First-principles data

* ScHfGa3 (space group Cmcm): r2SCAN meta-GGA nearest-neighbour spacing d(Ga–Ga) 2.43 angstrom, nearest-neighbour bond length d(Hf–Ga) 2.81 angstrom, nearest-neighbour bond length d(Sc–Ga) 2.93 angstrom
* Sc3RuGa2 (space group P4/mmm): r2SCAN meta-GGA nearest-neighbour bond length d(Sc–Ru) 2.78 angstrom, nearest-neighbour bond length d(Sc–Ga) 2.88 angstrom
* FrTi2Cl7 (space group P2_1/m): r2SCAN+U+rVV10 nearest-neighbour bond length d(Ti–Cl) 2.27 angstrom, nearest-neighbour bond length d(Fr–Cl) 3.59 angstrom
* CuNi4Se8 (space group F-43m): r2SCAN meta-GGA nearest-neighbour bond length d(Cu–Se) 2.36 angstrom, nearest-neighbour bond length d(Ni–Se) 2.37 angstrom
* LiCa2Si3 (space group Pnnm): r2SCAN meta-GGA nearest-neighbour spacing d(Si–Si) 2.33 angstrom, nearest-neighbour bond length d(Li–Si) 2.68 angstrom, nearest-neighbour bond length d(Ca–Si) 2.96 angstrom
* C11H13BrO2Se (space group Cc): r2SCAN+rVV10 nearest-neighbour bond length d(C–H) 1.08 angstrom, nearest-neighbour bond length d(C–O) 1.36 angstrom, nearest-neighbour spacing d(C–C) 1.39 angstrom, nearest-neighbour bond length d(C–Se) 1.91 angstrom, nearest-neighbour bond length d(C–Br) 2.00 angstrom
* PrCuO2 (space group R-3m): r2SCAN meta-GGA nearest-neighbour bond length d(Cu–O) 1.80 angstrom, nearest-neighbour bond length d(Pr–O) 2.43 angstrom
* Er6Mn23 (space group Fm-3m): r2SCAN meta-GGA nearest-neighbour spacing d(Mn–Mn) 2.59 angstrom, nearest-neighbour bond length d(Er–Mn) 3.09 angstrom
* SrMg2In2 (space group P4/nmm): r2SCAN meta-GGA nearest-neighbour bond length d(Mg–In) 2.82 angstrom, nearest-neighbour bond length d(Sr–In) 3.60 angstrom
* Cd3In4Cl10 (space group I4/mmm): r2SCAN+rVV10 nearest-neighbour bond length d(Cd–Cl) 2.54 angstrom, nearest-neighbour bond length d(In–Cl) 2.98 angstrom
* C2H18CoN2O12S2 (space group P-1): r2SCAN+U+rVV10 nearest-neighbour bond length d(H–O) 0.98 angstrom, nearest-neighbour bond length d(N–H) 1.03 angstrom, nearest-neighbour bond length d(H–C) 1.09 angstrom, nearest-neighbour bond length d(S–O) 1.47 angstrom, nearest-neighbour bond length d(Co–O) 2.07 angstrom
* GdNpO4 (space group P4/mmm): r2SCAN+U nearest-neighbour bond length d(Np–O) 2.28 angstrom, nearest-neighbour bond length d(Gd–O) 2.37 angstrom
* Ba4Mg3Ag2 (space group C2/m): r2SCAN meta-GGA nearest-neighbour bond length d(Mg–Ag) 2.87 angstrom, nearest-neighbour bond length d(Ba–Ag) 3.40 angstrom
* Ba8AsP3I4 (space group R-3m): r2SCAN+rVV10 nearest-neighbour bond length d(Ba–P) 3.20 angstrom, nearest-neighbour bond length d(Ba–As) 3.23 angstrom, nearest-neighbour bond length d(Ba–I) 3.66 angstrom
* KHfS3 (space group C2/c): r2SCAN+rVV10 nearest-neighbour spacing d(S–S) 2.12 angstrom, nearest-neighbour bond length d(Hf–S) 2.41 angstrom, nearest-neighbour bond length d(K–S) 3.05 angstrom
* ScZrCo2 (space group Fm-3m): r2SCAN meta-GGA nearest-neighbour bond length d(Sc–Co) 2.75 angstrom, nearest-neighbour bond length d(Zr–Co) 2.75 angstrom
* Zr3Rh2Au (space group P4/mmm): r2SCAN meta-GGA nearest-neighbour bond length d(Zr–Rh) 2.82 angstrom, nearest-neighbour bond length d(Zr–Au) 2.99 angstrom
* Mg5Rh6Al (space group Immm): r2SCAN meta-GGA nearest-neighbour bond length d(Rh–Al) 2.59 angstrom, nearest-neighbour bond length d(Mg–Rh) 2.64 angstrom
* eta-W3Mn3C: r2SCAN meta-GGA nearest-neighbour bond length d(W–C) 2.12 angstrom, nearest-neighbour spacing d(Mn–Mn) 2.44 angstrom
* Cr2Mn3C2 (space group C2/c): r2SCAN meta-GGA nearest-neighbour bond length d(Cr–C) 2.02 angstrom, nearest-neighbour bond length d(Mn–C) 2.05 angstrom
* Sr3Ir2C (space group C2/c): r2SCAN meta-GGA nearest-neighbour bond length d(Ir–C) 1.89 angstrom, nearest-neighbour bond length d(Sr–C) 2.84 angstrom
* Pu3Pb (space group Pm-3m): r2SCAN meta-GGA nearest-neighbour bond length d(Pu–Pb) 3.41 angstrom, nearest-neighbour spacing d(Pu–Pu) 3.41 angstrom
* Sr5Np5O18 (space group P-1): r2SCAN+U nearest-neighbour bond length d(Np–O) 1.97 angstrom, nearest-neighbour bond length d(Sr–O) 2.42 angstrom
* TaWMo2 (space group Fm-3m): r2SCAN meta-GGA nearest-neighbour bond length d(Ta–Mo) 2.76 angstrom, nearest-neighbour bond length d(W–Mo) 2.76 angstrom